Calculated properties

We ran LC-ωPBE on C40 CrSi2 (space group P6222) (+1.5% biaxial strain in the (0001) plane, other dimensions held) and found that its computed bandgap is 5.86 eV. When unstrained CrSi2 (C40 hexagonal, P6222) is measured, the band gap is 0.35 eV (indirect).